Calculated properties

At the PBEsol+DMFT at 600 K level, Cu2CoGeS4 (space group I-42m) shows a magnetic-ion contribution to the states at the poorer edge of the DMFT gap (0 if there is no gap or a wide band sets it) of 24 %.

At the PBEsol+DMFT at 600 K with a fixed double counting level, GaNb4C2 (space group Cmcm) shows a magnetic-ion contribution to the states at the poorer edge of the DMFT gap (0 if there is no gap or a wide band sets it) of 0.00 %.